First-principles data

Calculations on CrTeO₃ (Pnma) with r²SCAN+U yield a total magnetic moment of 0.00 μB/formula unit. Calculations on CeCo(PO4)2 (C2/m) with r²SCAN+U yield a total magnetic moment of 0.00 μB per formula unit. Calculations on NbV₃O₄(PO₄)₄ (P4) with r²SCAN+U yield a magnetic moment of 0.00 μB/formula unit. Calculations on In5MnPt6 (Immm) with HSE12 (remark: another spin order may be lower) yield a total magnetic moment of 4.82 μB/formula unit.